Calculations on ScAlRh2 (P4/mmm) with PET-OMAD-S (machine-learned potential) yield a polycrystalline shear modulus in the Voigt-Reuss-Hill approximation of 77.69 GPa, a VRH-averaged elastic modulus E of 201.7 GPa, a highest Γ-point phonon frequency of the simulation cell of 307.2 1/cm, an isotropic Poisson ratio (VRH) of 0.298, an aggregate compressional wave velocity V_P of 5.836 km/s and a transverse elastic wave velocity in the polycrystal of 3.130 km/s.

Calculations on MgMn3Sn2 (P4mm, no. 99) with r2SCAN meta-GGA yield a magnetic moment per atom of 0.00 Bohr magnetons per atom.

Calculations on NaCl-type SrS with PBE+D3(BJ) yield an E_f of -2.33 eV per atom. When it is measured, the formation enthalpy is -113.1 kcal/mol (298 K).

Calculations on CsTlF3 (Fm-3m, no. 225) with r2SCAN meta-GGA yield a V/N of 21.9 Å³ per atom.

With r2SCAN meta-GGA, we obtain for CsIClF (Cm, no. 8) an E_f of -1.64 eV per atom.

Calculations on Ga2BP3 (P3m1, no. 156) with PET-MAD-S 1.6 (machine-learned potential) yield a lowest ω_opt(Γ) (< 0 if imaginary) of 81.64 1/cm.

With r2SCAN+U, we obtain for PrMnGeO5 (P-1, no. 2) a D_calc of 5.76 g/cm3 and an E_hull (compound itself excluded from the hull) of -7 meV atom⁻¹.

With r2SCAN meta-GGA, we obtain for Ag3PO4 (R3m) a magnetic moment per atom of 0.00 Bohr magnetons per atom.

With r2SCAN meta-GGA, we obtain for KMo2Br5F2 (C2, no. 5) a magnetic moment per atom of 0.00 Bohr magnetons per atom.

Calculations on Ca2RuO3I (Cmcm) (u: 4.8, double counting: following, kelvin: 600) with PBEsol+DMFT at 600 K with U = 4.8 eV yield a percentage of magnetic-ion-derived states at the poorer edge of the DMFT gap E_g, reported as 0 if E_g is zero or set by a wide band of 76 %.

Calculations on Cs3TaTe4 (I-43m) with DFT (PBE) yield an E_f of -0.82 eV per atom.

With r2SCAN meta-GGA, we obtain for alpha-LaS2 an E_f of -2.15 eV per atom. In the lab, LaS2 (phase not stated) shows a formation enthalpy of -2.27 eV/atom (298 K).

Calculations on Mn2SbAs (P-6m2, no. 187) with r2SCAN meta-GGA yield a magnetic moment per atom of 1.87 Bohr magnetons per atom.

With PBE+D3(BJ), we obtain for an isolated sheet of AsI3 (P-31m, no. 162) (4L) a cleavage energy E_cl of 0.22 J/m2.

With r2SCAN meta-GGA, we obtain for KNaSiF6 (R3, no. 146) a D_calc of 2.73 g/cm3, an E_hull (compound itself excluded from the hull) of 41 meV atom⁻¹ and a cohesive energy per atom of 4.66 eV per atom.

With r2SCAN meta-GGA, we obtain for Na2BeSi5O12 (C2221, no. 20) an E_f of -2.87 eV per atom.